Simulation summary

Within PET-OMat-S (machine-learned potential), alpha-titanium is found to have a cell volume of 34.66 Å³ and a number of atoms in the cell of 2.

Within r2SCAN0, A-lanthana is found to have a cell volume (5 atoms) of 81.40 Å³.

Within r2SCAN, Ni3C (space group Pnma) is found to have a unit-cell volume of 145.7 Å³ and a number of atoms in the cell of 16.

LaYCu2Ge2 (space group P-3m1) was studied in r2SCAN, where its volume of the conventional unit cell equals 123.0 Å³ and its number of formula units Z equals 1.

Within HSE03, Pd5Ge (space group C2/m) is found to have a cell volume of 179.2 Å³ and a number of atoms in the cell of 12.

Tl2SrTe2 (space group P-3m1) was studied in optB86b-vdW, where its cell volume (Z = 1) equals 188.4 Å³.

Within PET-OMAD-S (machine-learned potential), Pt4Al5In (space group Cm) is found to have a unit cell volume of 330.5 Å³ and a number of formula units Z of 2.

Ge2Te3 (space group P-1) was studied in r2SCAN+rVV10, where its unit cell volume equals 347.3 Å³, its number of atoms in the cell equals 10 and its volume per atom equals 34.73 Å³.

Within CHGNet 0.3.0 (machine-learned potential), NbGe (space group F-43m) is found to have a unit cell volume (8 atoms) of 203.7 Å³.

cristobalite-type germania (space group P41212) was studied in SevenNet-0 (machine-learned potential), where its unit cell volume (Z = 4) equals 189.1 Å³ and its volume per atom equals 15.75 Å³.

In4NAs2P (space group R3m) was studied in r2SCAN, where its cell volume V (hexagonal axes, 24 atoms) equals 585.0 Å³.

SrPtZn (space group P-6m2) was studied in r2SCAN+SOC, where its conventional cell volume equals 71.02 Å³, its number of atoms in the cell equals 3 and its volume per atom equals 23.67 Å³.